Calculated properties

compound & space group & method & result & experiment \\
\hline
KBiZnTe3 & P21/m & r²SCAN+rVV10 & energy above the convex hull 29 meV/atom; cohesive energy E$_{c}$ 2.75 eV per atom; theoretical density 5.53 g/cm^3; formation energy E$_{f}$ calculated with spin–orbit coupling (SOC) -0.591 eV per atom & - \\
wolframite-type MgMoO4 & P2/c & r2SCAN & energy above the convex hull 6 meV/atom; cohesive energy E$_{c}$ 5.60 eV per atom; theoretical density 4.69 g/cm^3 & - \\
K3InNp2O9 & P-3m1 & r²SCAN+U & energy above the convex hull 22 meV/atom; theoretical density 6.35 g/cm^3 & - \\
bonattite (CuSO$_{4}$·3H$_{2}$O) & - & r²SCAN+U+rVV10 & energy above the convex hull 0.0 meV/atom; theoretical density 2.75 g/cm^3 & density 2.68 g/cm³ (bonattite, calculated from unit cell, X-ray) \\
Rb3AsS4 & I-43m & r²SCAN+rVV10 & energy above the convex hull 51 meV/atom; cohesive energy E$_{c}$ 3.25 eV per atom; theoretical density 3.11 g/cm^3 & - \\
Na$_{2}$NiHfO$_{4}$ & P2/m & r²SCAN+U & energy above the convex hull 40 meV/atom; theoretical density 6.36 g/cm^3; formation energy E$_{f}$ calculated with spin–orbit coupling (SOC) -2.458 eV per atom & - \\
SrCaAg$_{2}$Sb$_{2}$ & P$\bar{3}$m1 & r²SCAN+rVV10 & energy above the convex hull 10 meV/atom; cohesive energy E$_{c}$ 3.51 eV per atom; theoretical density 6.12 g/cm^3; formation energy E$_{f}$ calculated with spin–orbit coupling (SOC) -0.828 eV per atom & - \\
In$_{4}$Ti$_{3}$Br$_{12}$ & Cm & r²SCAN+U+rVV10 & energy above the convex hull 3 meV/atom; theoretical density 4.45 g/cm^3 & - \\
RbAuNpTe$_{3}$ & Cmcm & r²SCAN+rVV10 & energy above the convex hull 0.0 meV/atom; cohesive energy E$_{c}$ 3.84 eV per atom; theoretical density 7.52 g/cm^3; formation energy E$_{f}$ calculated with spin–orbit coupling (SOC) -0.975 eV per atom & - \\
RbInThBr$_{6}$ & P$\bar{3}$1c & r²SCAN+rVV10 & energy above the convex hull 58 meV/atom; cohesive energy E$_{c}$ 3.76 eV per atom; theoretical density 4.11 g/cm^3; formation energy E$_{f}$ calculated with spin–orbit coupling (SOC) -1.674 eV per atom & - \\
Rb2Cu2Si8O19 & P21/m & r2SCAN & energy above the convex hull 1 meV/atom; cohesive energy E$_{c}$ 5.90 eV per atom; theoretical density 2.90 g/cm^3 & - \\
GeTe$_{2}$ (germanium ditelluride) & Fdd2 & r²SCAN+rVV10 & energy above the convex hull 40 meV/atom; cohesive energy E$_{c}$ 3.03 eV per atom; theoretical density 4.97 g/cm^3; formation energy E$_{f}$ calculated with spin–orbit coupling (SOC) -0.005 eV per atom & - \\